Within r2SCAN, Pb2O3 (space group P21/c) is found to have an average linear CTE at 1000 K of 8.3 ×10⁻⁶ K⁻¹ and an average linear CTE at 1300 K of 8.3 ×10⁻⁶ K⁻¹.

Mn$_3$C (space group Pnma) was studied in r2SCAN, where its average linear CTE at 100 K equals 5.6 ×10⁻⁶ K⁻¹, its average linear CTE at 200 K equals 10.1 ×10⁻⁶ K⁻¹, its average linear CTE at 300 K equals 11.8 ×10⁻⁶ K⁻¹, its average linear CTE at 400 K equals 12.4 ×10⁻⁶ K⁻¹, its average linear CTE at 500 K equals 12.7 ×10⁻⁶ K⁻¹ and its average linear CTE at 700 K equals 12.9 ×10⁻⁶ K⁻¹. Measurements on it find a linear thermal expansion coefficient of 7 10⁻⁶/K.

Within r2SCAN, Nb2B3 (space group Cmcm) is found to have an average linear CTE at 100 K of 1.8 ×10⁻⁶ K⁻¹, an average linear CTE at 200 K of 4.1 ×10⁻⁶ K⁻¹, an average linear CTE at 300 K of 5.5 ×10⁻⁶ K⁻¹, an average linear CTE at 400 K of 6.3 ×10⁻⁶ K⁻¹, an average linear CTE at 500 K of 6.8 ×10⁻⁶ K⁻¹ and an average linear CTE at 700 K of 7.3 ×10⁻⁶ K⁻¹.

1T-HfTe$_2$ (space group P$\bar{3}$m1) was studied in r²SCAN+rVV10, where its average linear CTE at 100 K equals 12.7 ×10⁻⁶ K⁻¹, its average linear CTE at 200 K equals 14.2 ×10⁻⁶ K⁻¹, its average linear CTE at 300 K equals 14.4 ×10⁻⁶ K⁻¹, its average linear CTE at 400 K equals 14.4 ×10⁻⁶ K⁻¹, its average linear CTE at 500 K equals 14.4 ×10⁻⁶ K⁻¹ and its average linear CTE at 700 K equals 14.2 ×10⁻⁶ K⁻¹.

Within r2SCAN, ordered Ga$_{0.5}$Al$_{1.5}$O$_3$ (space group R$\bar{3}$) is found to have an average linear CTE at 200 K of 4.0 ×10⁻⁶ K⁻¹, an average linear CTE at 300 K of 5.9 ×10⁻⁶ K⁻¹, an average linear CTE at 400 K of 7.0 ×10⁻⁶ K⁻¹, an average linear CTE at 500 K of 7.6 ×10⁻⁶ K⁻¹, an average linear CTE at 700 K of 8.2 ×10⁻⁶ K⁻¹ and an average linear CTE at 1000 K of 8.6 ×10⁻⁶ K⁻¹.

Within r²SCAN+rVV10, Zn2TeSe (space group P-4m2) is found to have an average linear CTE at 100 K of 4.5 ×10⁻⁶ K⁻¹, an average linear CTE at 200 K of 7.3 ×10⁻⁶ K⁻¹, an average linear CTE at 300 K of 8.1 ×10⁻⁶ K⁻¹, an average linear CTE at 400 K of 8.3 ×10⁻⁶ K⁻¹, an average linear CTE at 500 K of 8.4 ×10⁻⁶ K⁻¹ and an average linear CTE at 700 K of 8.6 ×10⁻⁶ K⁻¹.

Within r2SCAN, antiperovskite Ti$_3$InC (space group Pm$\bar{3}$m) is found to have an average linear CTE at 1000 K of 8.7 ×10⁻⁶ K⁻¹ and an average linear CTE at 1300 K of 8.9 ×10⁻⁶ K⁻¹.

Within r2SCAN, Gd2ZrO5 (space group Cmcm) is found to have an average linear CTE at 1000 K of 5.7 ×10⁻⁶ K⁻¹ and an average linear CTE at 1300 K of 5.8 ×10⁻⁶ K⁻¹.

Ti$_4$O$_5$ (space group I4/m) was studied in r²SCAN+U, where its average linear CTE at 1000 K equals 9.2 ×10⁻⁶ K⁻¹ and its average linear CTE at 1300 K equals 9.3 ×10⁻⁶ K⁻¹.